Simulation summary

NaAgZn4Sc2O8 (R-3m) | r²SCAN | unit cell volume (hexagonal axes, Z = 3): 588.5 Å³ | volume per atom: 12.26 Å³
SrPt3Be2 (P6/mmm, no. 191) | GGA-PBEsol | unit cell volume: 91.74 Å³ | number of formula units Z: 1
Hf2Zr3TaN6 (C2/m, no. 12) | r²SCAN | unit cell volume: 279.4 Å³ | number of atoms in the cell: 24 | volume per atom: 11.64 Å³
CoNi4Al3Si2 (Amm2) | MACE-MPA-0 (machine-learned potential) | unit cell volume (Z = 2): 229.8 Å³ | volume per atom: 11.49 Å³
Ta2Nb2As7P (P1, no. 1) | r²SCAN | unit cell volume: 214.1 Å³ | number of formula units Z: 1
AuBi3 (Fm-3m, no. 225) | SevenNet-0 (machine-learned potential) | unit cell volume (Z = 4): 452.1 Å³
HfZr2 (P6/mmm, no. 191) | r²SCAN | unit cell volume (3 atoms): 67.94 Å³
Hf3TaSiGe (C2, no. 5) | GGA-PBEsol | unit cell volume: 213.1 Å³ | number of formula units Z: 2 | volume per atom: 17.76 Å³
Ba2ZrSnO6 (P4/mmm, no. 123) | GGA-PBEsol | unit cell volume (Z = 1): 143.3 Å³
Rb2CdO2 (Ibam, no. 72) | r2SCAN+D3(BJ) | unit cell volume (Z = 4): 417.7 Å³
EuZrS3 (Pnma, no. 62) | r²SCAN | unit cell volume: 458.8 Å³ | number of formula units Z: 4
Pb5S2Se2Te (Amm2, no. 38) | PET-OMAD-S (machine-learned potential) | unit cell volume (40 atoms): 1141 Å³